According to DFT (PBEsol), Ti6N (P-31m) has a bulk modulus of 140 GPa.
At the r2SCAN meta-GGA level, CoB (Cmcm) shows a bulk modulus of 301 GPa.